| crystal | symmetry | method | result | expt. |
|---|---|---|---|---|
| B2 VFe | - | r2SCAN | m(V) -1.32 Bohr magnetons; m(Fe) 2.46 Bohr magnetons | ordered moment = 0.9 μB (for Fe, ordered alloy, sublattice average, slight atomic disorder, neutron diffraction) |
| Er<sub>4</sub>Ir<sub>7</sub>Ge<sub>6</sub> | Im-3m | r2SCAN | phonon free energy at 50 K 27 meV/atom; phonon free energy at 100 K 23 meV/atom; phonon free energy at 200 K 2 meV/atom; phonon free energy at 298 K -30 meV/atom; phonon free energy at 600 K -171 meV/atom; phonon free energy at 1000 K -419 meV/atom | - |
| C<sub>12</sub>H<sub>18</sub>N<sub>4</sub>O | P-1 | r2SCAN+rVV10 | mean Bader effective charge Q<sub>B</sub> of C 0.25 e; mean Bader effective charge Q<sub>B</sub> of H 0.08 e; mean Bader effective charge Q<sub>B</sub> of O -1.20 e; mean Bader effective charge Q<sub>B</sub> of N -0.82 e | - |
| KCdFBrCl | P1 | r2SCAN | ρ 3.490 g/cc; mean nearest-neighbour (NN) spacing 2.455 Å; a-axis length 8.089 Å; lattice parameter b 8.431 Å; unit cell dimension c 9.762 Å | - |
| Au<sub>2</sub>In<sub>2</sub>Se<sub>3</sub>S | C2 | r2SCAN+rVV10 | bulk modulus K 31 GPa | - |
| SrS<sub>3</sub> | Aea2 | r2SCAN+rVV10 | band gap pressure coefficient -36.5 meV/GPa; calculated band-gap deformation potential dE_g/d ln V 1.31 eV; calculated a<sub>V</sub> (lowest direct gap) 1.31 eV; bulk modulus B 36.0 GPa | - |
| Cs6UO6 | R-3 | r2SCAN+rVV10 | volume 24.2 Å^3/atom | - |
| PuH<sub>2</sub>Cl | R-3m | r2SCAN+rVV10 | E<sub>hull</sub> 0.0 meV/atom; crystal binding energy relative to isolated atoms 3.67 eV per atom; ρ 7.61 g/cc; ΔE<sub>f</sub> with SOC -1.232 eV per atom | - |